DFT results

Formula & Functional & Result \\
\hline
2D heterostructure MoSeS/In2Se3-oct & HSE06 with r2SCAN's spin-orbit shift & calculated band gap of In2Se3-oct 1.504 eV; calculated band gap of MoSeS 1.938 eV \\
2D heterostructure CdCl2/Cu2WS4 & HSE06 with r2SCAN's spin-orbit shift & calculated band gap of Cu2WS4 2.48 eV; calculated band gap of CdCl2 5.39 eV \\